compound, symmetry, method, density of states at the Fermi level [per eV per atom]
La4CuIn12, "Im-3m, No. 229", DFT-r2SCAN, 0.42
La2TiPt4Si3, "P-4m2, No. 115", DFT-r2SCAN, 0.53
Sr2Pd3AuSi4, "P-4m2, No. 115", DFT-r2SCAN, 0.50
La2IrGa3, "Fmmm, No. 69", DFT-r2SCAN, 0.66
YScPd2, "P4/mmm, No. 123", DFT-r2SCAN, 0.59
BaPF, Cmcm, DFT-r2SCAN, 0.20
Sc4CuGaO, "Cmcm, No. 63", DFT-r2SCAN, 0.081
Hf2Ta3Si4, "P2_1/c, No. 14", DFT-r2SCAN, 0.29
Ca2PtAl3, "P6_3/mmc, No. 194", DFT-r2SCAN, 0.39
LaYAuSi3, "Fmmm, No. 69", DFT-r2SCAN, 0.31
La2RuCu3Sn4, "P-4m2, No. 115", DFT-r2SCAN, 0.39
ZrTiFe4, "F-43m, No. 216", DFT-r2SCAN, 0.66